Formula, Symmetry, Method, Result
Sc2RuGa, "P4/mmm, tetragonal", DFT (r2SCAN), elastic constant (C11) 206 GPa; elastic constant (C12) 72.5 GPa; elastic constant (C13) 82.7 GPa; elastic constant (C33) 142 GPa; elastic constant (C44) 74.1 GPa; elastic constant (C66) 68.5 GPa
Y2SnSe4, "Fd-3m, cubic", r²SCAN+rVV10, elastic constant (C11) 57.8 GPa; elastic constant (C12) 47.2 GPa; elastic constant (C44) 5.7 GPa
Al10Si2O19, "Pm, monoclinic", DFT (r2SCAN), elastic constant (C11) 205 GPa; elastic constant (C12) 61.6 GPa; elastic constant (C13) 82.6 GPa; elastic constant (C22) 385 GPa; elastic constant (C23) 96.8 GPa; elastic constant (C33) 146 GPa
YCuTeS, P21/c, DFT (r2SCAN), elastic constant (C11) 110 GPa; elastic constant (C12) 47.1 GPa; elastic constant (C13) 51.5 GPa; elastic constant (C22) 141 GPa; elastic constant (C23) 56.1 GPa; elastic constant (C33) 76.0 GPa
Ti3WB4, Pm, DFT (r2SCAN), elastic constant (C11) 496 GPa; elastic constant (C12) 111 GPa; elastic constant (C13) 128 GPa; elastic constant (C22) 553 GPa; elastic constant (C23) 132 GPa; elastic constant (C33) 486 GPa
Bi(SO4)F, "C2/m, monoclinic", DFT (r2SCAN), elastic constant (C11) 97.9 GPa; elastic constant (C12) 28.9 GPa; elastic constant (C13) 41.2 GPa; elastic constant (C22) 180 GPa; elastic constant (C23) 37.5 GPa; elastic constant (C33) 134 GPa
Cu5Si (pentacopper silicide), "P-62m, hexagonal", DFT (r2SCAN), elastic constant (C11) 223 GPa; elastic constant (C12) 162 GPa; elastic constant (C13) 109 GPa; elastic constant (C33) 294 GPa; elastic constant (C44) 53.7 GPa
NbWMo4, C2/m, DFT (r2SCAN), elastic constant (C11) 454 GPa; elastic constant (C12) 159 GPa; elastic constant (C13) 178 GPa; elastic constant (C22) 472 GPa; elastic constant (C23) 159 GPa; elastic constant (C33) 453 GPa
C16H16N2O4Zn, "P2/c, monoclinic", r²SCAN+rVV10, elastic constant (C11) 10.4 GPa; elastic constant (C12) 11.5 GPa; elastic constant (C13) 13.4 GPa; elastic constant (C22) 22.5 GPa; elastic constant (C23) 17.3 GPa; elastic constant (C33) 23.7 GPa
Na5CuO2Te, P4/mmm, DFT (r2SCAN), elastic constant (C11) 65.6 GPa; elastic constant (C12) 12.6 GPa; elastic constant (C13) 24.6 GPa; elastic constant (C33) 70.6 GPa; elastic constant (C44) 11.4 GPa; elastic constant (C66) 19.5 GPa
Pt3Te2, C2/c, DFT (r2SCAN), elastic constant (C46) -11.6 GPa
Ca2NBr (calcium nitride bromide), "R-3m, rhombohedral", DFT (r2SCAN), elastic constant (C11) 129 GPa; elastic constant (C12) 37.5 GPa; elastic constant (C13) 27.4 GPa; elastic constant (C33) 110 GPa; elastic constant (C44) 33.9 GPa; elastic constant (C14) 4.5 GPa